Crystal & Space group & System & Theory & Remark & Result \\
\hline
LaPtAuGa2 & P4/nmm, No. 129 & - & r2SCAN & - & volume 20.2 Å³/atom \\
C20H20CoN2O8 & P-1 & - & r²SCAN+rVV10 & without LO-TO splitting & highest zone-center phonon 3557 cm-1 \\
AcPtP & P6_3/mmc, No. 194 & - & r2SCAN & - & formation energy -1.49 eV/atom \\
Ba3Lu2O5Se & P4/mmm & - & r2SCAN & - & energy above hull 0.0 meV/atom; cohesive energy 6.08 eV/atom; density 7.10 g/cm³ \\
Ag3SbSe2S2 & C2 & - & r²SCAN+rVV10 & - & vibrational free energy (50 K) 24 meV/atom; vibrational free energy (100 K) 16 meV/atom; vibrational free energy (200 K) -12 meV/atom; vibrational free energy (298 K) -51 meV/atom; vibrational free energy (600 K) -213 meV/atom; vibrational free energy (1000 K) -489 meV/atom \\
DyPt2In(10-10) surface & P6_3/mmc, No. 194 & - & r2SCAN & - & surface energy 1.39 J/m2 \\
KCdAcCl6 & P-31c, No. 163 & - & r²SCAN+rVV10 & - & mean Bader basin volume (K) 21.6 Å³; mean Bader basin volume (Cd) 15.8 Å³; mean Bader basin volume (Ac) 24.9 Å³; mean Bader basin volume (Cl) 36.1 Å³ \\
Mn3Ga2Al2(100) surface & C2/m, No. 12 & 12.1 Å slab & HISS & - & work function 4.57 eV \\
In2MoO6(101) surface & P4_2/mnm, No. 136 & top layer InO, then O, from the bulk band edges & r2SCAN & - & surface electron affinity 6.11 eV \\
Zn3Al2Se6 & R3, No. 146 & - & r2SCAN & signs depend on the cell's orientation & ions' part of the Pockels coefficient (r33) -0.21 pm/V; ions' part of the Pockels coefficient (r51) 0.29 pm/V; ions' part of the Pockels coefficient (r13) 0.12 pm/V; ions' part of the Pockels coefficient (r11) 0.28 pm/V; ions' part of the Pockels coefficient (r41) 0.14 pm/V; ions' part of the Pockels coefficient (r22) -0.07 pm/V \\
MoNiP & P-62m, No. 189 & - & r2SCAN & - & mean Bader basin volume (Mo) 13.1 Å³; mean Bader basin volume (Ni) 10.0 Å³; mean Bader basin volume (P) 13.3 Å³ \\
Y3IrIn5 & P-62m, No. 189 & - & r2SCAN & - & states at the Fermi level 0.33 per eV per atom \\
WIr2Ni & P4/mmm, No. 123 & - & r²SCAN+rVV10 & - & formation energy -0.13 eV/atom \\
LaIrGe2 & Cmcm, No. 63 & - & r2SCAN & - & nearest neighbours (Ir–Ge) 2.41 Å; nearest neighbours (La–Ge) 3.28 Å \\
Ca3ScIn4 & P4/mmm, No. 123 & - & r2SCAN & - & bulk modulus 44 GPa \\
Ba2YHfO6 & Fm-3m, No. 225 & - & r2SCAN & - & field gradient Vzz (Ba) 0.00 ×10²¹ V/m²; field gradient Vzz (Y) 0.00 ×10²¹ V/m²; field gradient Vzz (Hf) 0.00 ×10²¹ V/m²; field gradient Vzz (O) -3.92 ×10²¹ V/m²; field gradient's asymmetry (O) 0.00; quadrupole coupling size (O) 2.43 MHz \\
NiRhSi & P4/nmm, No. 129 & - & r2SCAN & - & nearest neighbours (Ni–Si) 2.31 Å; nearest neighbours (Rh–Si) 2.35 Å \\
CoNi6Rh & P4/mmm, No. 123 & - & r2SCAN & - & shear modulus 102 GPa; Young's modulus 265 GPa; Poisson ratio 0.30; density 9.63 g/cm³; hydrostatic bulk modulus 219 GPa; universal anisotropy index 0.83 \\
Ti3V3C2N4 & P3m1, No. 156 & - & PBEsol & - & elastic constant C33 563.3 GPa; elastic constant C44 219.0 GPa; Poisson's ratio (Hill average) 0.231; longitudinal speed of sound in a polycrystal 10.03 km/s; transverse speed of sound in a polycrystal 5.936 km/s; elastic Debye temperature 941.1 K \\
LaCu3S3 & P-31m & - & r2SCAN & - & energy above hull 38 meV/atom; cohesive energy 4.53 eV/atom; density 5.37 g/cm³ \\
W2Ta5Mo & P4/mmm & - & PET-OMat-S (machine-learned potential) & - & energy of mixing from WMo3 and WTa3 in the Fm-3m structure -63.20 meV/atom \\
Y6Se2S3 & C2/m, No. 12 & La dopant on an Y site (La_{Y}) (next to 6 S), 1 in every 18 substituted & r2SCAN & - & lattice constant a 6.822 Å; lattice constant b 3.940 Å; lattice constant c 19.69 Å; mean distance from the doped site to its 6 nearest neighbours 2.884 Å; change in volume per atom 1.184 % \\
AgMg2AlTe4 & I-42m, No. 121 & Ag vacancy (V_{Ag}) & r²SCAN+rVV10 with HSE06 band edges & further charges may be stable & unpaired electrons (charge 0) 1; unpaired electrons (charge -1) 0.00 \\
InP & - & K dopant on an In site (K_{In}) & DD-RSH-CAM & further charges may be stable & zero phonon line (hole capture at charge -1) 0.96 eV; relaxation energy (hole capture at charge -1) 0.87 eV; mean phonon energy (hole capture at charge -1) 10 meV; lower bound on the Huang Rhys factor (hole capture at charge -1) 87.7; classical barrier to nonradiative capture (hole capture at charge -1) 0.00 eV \\